Simulation summary

GaAg₄Y₅ (P4/mmm)
functional: DFT (r2SCAN)
cell volume V: 236.0 Å³
number of atoms in the cell: 10